Calculated properties

r2SCAN+rVV10 predicts that K2EuGeSe5 in P21/c has a mean K Bader volume of 22.2 Å³, a mean Eu Bader volume of 20.2 Å³, a mean Ge Bader volume of 15.5 Å³ and a mean Se Bader volume of 35.1 Å³.
r2SCAN+rVV10 gives Sn4AsTe3 in P4/mmm a mean Sn Bader volume of 24.8 Å³, a mean As Bader volume of 29.7 Å³ and a mean Te Bader volume of 35.6 Å³.
r²SCAN gives LaZnIn in P63/mmc a mean La Bader volume of 24.8 Å³, a mean Zn Bader volume of 22.2 Å³ and a mean In Bader volume of 31.1 Å³.
r²SCAN gives HoCuO3 in Pbcm a mean Ho Bader volume of 12.5 Å³, a mean Cu Bader volume of 10.4 Å³ and a mean O Bader volume of 12.1 Å³.
r2SCAN+rVV10 predicts that NaTlAc2Te4 in P2/m has a mean Na Bader volume of 11.4 Å³, a mean Tl Bader volume of 31.9 Å³, a mean Ac Bader volume of 27.7 Å³ and a mean Te Bader volume of 52.0 Å³.
r2SCAN+rVV10 gives K3PbS3 in C2/m a mean K Bader volume of 23.2 Å³, a mean Pb Bader volume of 25.1 Å³ and a mean S Bader volume of 40.8 Å³.
r²SCAN predicts that Ac3AgHg2 in Cmmm has a mean Ac Bader volume of 29.2 Å³, a mean Ag Bader volume of 33.2 Å³ and a mean Hg Bader volume of 36.0 Å³.
r²SCAN gives tetragonal scheelite bismuth vanadate a mean Bi Bader volume of 16.2 Å³, a mean V Bader volume of 7.1 Å³ and a mean O Bader volume of 13.2 Å³.